formula; space group; method; result
NaSnP; P3m1; r2SCAN+rVV10; "me* (DOS) 1.0 mₑ; conduction-band effective DOS at room temperature 2.6e+19 cm^-3; ΔE to next CB 1.61 eV; effective mass of a hole (m*h) 0.52 mₑ; density-of-states mass md* for holes 3.1 mₑ; effective density of states for holes at room temperature 1.4e+20 cm^-3"
CrCaCsF6; Imma, No. 74; r2SCAN+U; "me* (DOS) 4.8 mₑ; conduction-band effective DOS at room temperature 2.6e+20 cm^-3; energy separation to the next conduction band of the same spin 0.69 eV; density-of-states mass md* for holes 29 mₑ; effective density of states for holes at room temperature 3.8e+21 cm^-3; E(VB) − E(VB−1) in the spin channel of the valence-band maximum 0.19 eV"